Calculated properties

monoclinic yttrium niobate, substitutional Fe on the Nb site / r²SCAN with HSE06 band edges / emission linewidth at 300 K for electron capture by the -1 charge state 0.76 eV
La2RuSi3 in Fmmm, #69 / DFT-r2SCAN / color coordinate L* 74 / a* value -1 / colour coordinate b* 1 / colour coordinate C* (CIELAB) 1
Fe14ZnGa in Cmmm / DFT-r2SCAN / V_zz at the Zn nucleus 3.19 ×10²¹ V/m² / EFG asymmetry parameter η at the Zn site 0.16 / Zn quadrupolar coupling constant C_Q (absolute value) 9.41 MHz / Zn NQR frequency ν_NQR (highest line) 2.81 MHz / V_zz at the Ga nucleus 2.30 ×10²¹ V/m² / EFG asymmetry parameter η at the Ga site 0.58
Sr0.5Ca0.5SnO3/KTa0.5Nb0.5O3 on SrTiO3(001) / a dielectric-dependent hybrid with spin–orbit coupling (remark: this method failed a lab check: barrier for electrons) / CBO (second layer − the first layer) -1.107 eV